First-principles data

Crystal & Space group & Functional & Result \\
\hline
HfTa2Nb2C5 & C2/m & MACE-MPA-0 (machine-learned potential) & volume of the conventional unit cell (Z = 2) 230.3 Å³; volume per atom 11.52 Å³ \\
Ag₂CdSiSe₂S₂ & C2 & r²SCAN & volume of the conventional unit cell (Z = 2) 381.8 Å³ \\
PdTe₅ & C2/m & PET-OMat-S (machine-learned potential) & volume of the conventional unit cell (Z = 2) 353.8 Å³ \\
TlLaGe₂O₆ & C2/c & r²SCAN & volume of the conventional unit cell 642.0 Å³; number of atoms in the cell 40; volume per atom 16.05 Å³ \\
Bi2Te2S & R-3m & PET-OMAD-S+D3(BJ) (machine-learned potential) & volume of the conventional unit cell (hexagonal axes, Z = 3) 431.4 Å³ \\
Sr3Ca5 & Cmmm & r²SCAN & volume of the conventional unit cell 766.6 Å³; number of atoms in the cell 16 \\
CrPt5 & P4/mmm & optB88-vdW & volume of the conventional unit cell 90.60 Å³; number of atoms in the cell 6; volume per atom 15.10 Å³ \\
KInTe2 & I4/mcm & r²SCAN & volume of the conventional unit cell (16 atoms) 563.4 Å³; volume per atom 35.21 Å³ \\
ordered Zn₂MgIn₀.₂₅Ga₀.₇₅ & P1̄ & HISS & volume of the conventional unit cell 281.5 Å³; number of atoms in the cell 16; volume per atom 17.59 Å³ \\
RbHgF & P4/nmm & r2SCAN+rVV10 & volume of the conventional unit cell (Z = 2) 150.4 Å³ \\
Hf₃V₂Ga₆ & Pmmn & GGA-PBE & volume of the conventional unit cell (22 atoms) 371.1 Å³ \\
AlIn₅As₆ & P31m & GGA-PBEsol & volume of the conventional unit cell (12 atoms) 326.8 Å³ \\
Sc6RhTe2 & P-62m & r²SCAN & volume of the conventional unit cell (Z = 1) 198.4 Å³; volume per atom 22.04 Å³ \\
CaCdGe₂O₆ & R3 & HSE & volume of the conventional unit cell (hexagonal axes) 342.9 Å³; number of atoms in the cell 30 \\
K₄AuTlSn₃ & P1 & r²SCAN & volume of the conventional unit cell 394.0 Å³; number of atoms in the cell 9 \\
BeHg₃S₂Se₂ & Fmm2 & SevenNet-0+D3(BJ) (machine-learned potential) & volume of the conventional unit cell 761.0 Å³; number of atoms in the cell 32; volume per atom 23.78 Å³ \\